Simulation summary

Ti4VGa5 [P4/mmm] by r2SCAN meta-GGA → ρλ along the worst axis 27.8 ×10⁻¹⁶ Ω m²
Sc2MnZn3 [P6_3/mmc] by r2SCAN meta-GGA → ρλ along the worst axis 20.8 ×10⁻¹⁶ Ω m², transport spin polarization 20 %
La2CoNi3P4 [P-4m2] by r2SCAN meta-GGA → ρλ along the worst axis 43.9 ×10⁻¹⁶ Ω m², transport spin polarization 28 %
CaGa2Al2 [I4/mmm] by r2SCAN meta-GGA → ρλ along the worst axis 32.7 ×10⁻¹⁶ Ω m²